compound, space group, system, functional, lowest optical phonon frequency at Γ (imaginary shown as negative) [1/cm]
ZrTiCo2Cu2In2, P-4m2, "+1.6% (110) biaxial strain, out-of-plane dimension fixed", r²SCAN, 60.71